Computed values

With DFT-r2SCAN, we obtain for Sc$_4$CoAl (F$\bar{4}$3m) a number of interstitial electrons per formula unit of 0.20.